DFT results

r²SCAN+rVV10 predicts that amorphous Ga65Al29Sn6 oxide (remark: a learned potential made the glass) has a Cahill-Pohl minimum thermal conductivity at 300 K of 1.1 W/(m K), a Cahill-Pohl minimum thermal conductivity at high temperature of 1.3 W/(m K), a longitudinal speed of sound of 5.94 km/s and a transverse speed of sound of 3.07 km/s.